First-principles data

formula, symmetry, method, result
Ag₂Te₃, "Fdd2, orthorhombic", DFT (PBEsol), K0 39 GPa
Mg₄Pt₁₅Al, "P4/mmm, tetragonal", r2SCAN meta-GGA, electronic density of states N(EF) with SO coupling 0.91 per eV per atom; cohesive energy with SOC 5.00 eV per atom